Calculated properties

HgNiO2 (R-3m), temperature: 300 | Boltzmann equation in PET-OMat, on a structure that the potential relaxed and DFT didn't | off-diagonal share of the lattice thermal conductivity at 300 K in an MLIP-based BTE calculation: 0.66 % | 4-phonon scattering normalised by total scattering for heat-transporting modes at 300 K (phonon Boltzmann equation, MLFF): 7.7 % | Λ at κ$_{cum}$/κ$_L$ = 0.5 (MLP-based phonon BTE, 300 K): 66.6 nm | a-axis lattice thermal conductivity at 300 K (BTE, machine-learned potential): 13.95 W/(m·K) | lattice thermal conductivity κ$_b$ at 300 K from BTE calculations with an ML potential: 13.95 W/(m·K) | lattice thermal conductivity κ$_L$ in the c direction at 300 K from the phonon BTE with a machine learning interatomic potential: 28.23 W/(m·K)
Hf2Se (P63/mmc) | DFT (r2SCAN) | stiffness coefficient c$_{11}$: 187 GPa | stiffness coefficient c$_{12}$: 80.5 GPa | stiffness coefficient c$_{13}$: 82.2 GPa | stiffness coefficient c$_{33}$: 272 GPa | stiffness coefficient c$_{44}$: 97.3 GPa
K3VF6 (C2/m) | r²SCAN+U | DOS effective mass m$_d$* of the conduction band: 22 m_0 | effective density of states in the conduction band at 300 K: 2.6e+21 cm^-3 | splitting between the lowest CB and the next like-spin CB: 2.11 eV | separation between E$_c$↑ and E$_c$↓: 1.25 eV | valence band DOS mass: 17 m_0 | effective density of states for holes at T = 300 K: 1.8e+21 cm^-3
PaCsH$_2$Cl$_8$ (P$\bar{1}$) | r²SCAN+rVV10 | 5p orbital population per Cs atom (occupied states): 6.0 | centre of gravity of the occupied Cs 5p states with respect to the top of the valence band: -5.66 eV | 6d orbital population per Pa atom (occupied states): 2.5 | 5f orbital population per Pa atom (occupied states): 1.6 | centre of gravity of the occupied Pa 5f states with respect to the top of the valence band: -0.93 eV | 1s orbital population per H atom (occupied states): 0.4
orpiment (As$_2$S$_3$), substitutional O impurity at the S site (O$_\text{S}$), Wyck. 4e, frac. coords 0.39 0.62 0.9, defect's lowest-energy growth limit | r²SCAN+rVV10 with HSE06 band edges (remark: further charges may be stable) | formation energy with the Fermi level at midgap: 0.23 eV
Y2Pt4InSn3 (P-4m2) | DFT (r2SCAN) | width of the hyperbolic frequency range: 0.00 eV | average interband contribution to Im(ε) in the 800–2500 nm range: 28
Ca3Cu2Ga7 (R-3m) | DFT (r2SCAN) | modulus of rigidity: 44.3 GPa | modulus of elasticity in tension: 109 GPa | Poisson's ratio σ: 0.23 | ρ$_{calc}$: 5.52 g/cm3 | bulk modulus B: 68.4 GPa | universal anisotropy index (5G_V/G$_R$ + K$_V$/K$_R$ − 6): 0.06
Ba3AsN (C2/m) | r²SCAN+rVV10 and r²SCAN | frequency of the strongest IR mode: 222 cm-1 | integrated intensity of the strongest infrared absorption band: 1627 km/mol | total intensity of the IR-active modes: 5072 km/mol | max. polar LO freq.: 466 cm-1